Computed values

r2SCAN with HSE06 band edges run on K2ZnSb(SH)S3 (P-1), F on S's site, site 2i at 0.22 0.61 0.95, in equilibrium with the phases into which the crystal would decompose finished: formation energy with Fermi level at valence band top (charge +1) = -0.23 eV, formation energy with Fermi level at valence band top (charge -1) = 3.88 eV
r2SCAN+rVV10 with HSE06 band edges run on CuTiPSe5 (P-1, no. 2), Ti-on-Cu antisite (Ti_Cu), Wyckoff position 2i (0.04, 0.35, 0.37), at the chemical potential limit that most favours the defect (remark: further charges may be stable) finished: formation energy with Fermi level at valence band top (charge +3) = 1.88 eV, formation energy with Fermi level at valence band top (charge +2) = 1.59 eV, formation energy with Fermi level at valence band top (charge +1) = 1.60 eV
r2SCAN with HSE06 band edges run on YScO2(O2) (Cm), Sc vacancy, in equilibrium with the phases into which the crystal would decompose (remark: further charges may be stable) finished: formation energy with Fermi level at valence band top (charge -2) = 5.88 eV, formation energy with Fermi level at valence band top (charge -3) = 8.10 eV
r2SCAN with HSE06 band edges run on columbite titanium dioxide, O vacancy (V_O), at the allowed chemical potentials that minimize its formation energy (remark: further charges may be stable) finished: formation energy with Fermi level at valence band top (charge +2) = -5.20 eV, formation energy with Fermi level at valence band top (charge +1) = -1.50 eV
r2SCAN with HSE06 band edges run on normal spinel magnesium aluminate, Si dopant on an Al site (Si_Al), at the allowed chemical potentials that minimize its formation energy (remark: further charges may be stable) finished: formation energy with Fermi level at valence band top (charge +1) = -3.66 eV, formation energy with Fermi level at valence band top (charge -1) = 10.31 eV
r2SCAN with HSE06 band edges run on Rb2Na3ReO6 (C2/m), interstitial Na, in the growth that favours it most (remark: further charges may be stable) finished: formation energy with Fermi level at valence band top (charge +1) = -2.25 eV, formation energy with Fermi level at valence band top (charge 0) = 0.22 eV
r2SCAN+rVV10 with HSE06 band edges run on HgCdTe2 (P-4m2), Cd vacancy, in the growth that favours it most finished: formation energy with Fermi level at valence band top (charge +2) = 1.48 eV, formation energy with Fermi level at valence band top (charge 0) = 1.26 eV, formation energy with Fermi level at valence band top (charge -2) = 1.72 eV
r2SCAN+rVV10 with HSE06 band edges run on C4H7ClN2Na2O4S (Imma, no. 74), O vacancy (V_O), Wyckoff site 8h, x = 0, y = 0.08, z = 0.65, in equilibrium with the competing phases the compound would decompose into finished: formation energy with Fermi level at valence band top (charge 0) = 1.24 eV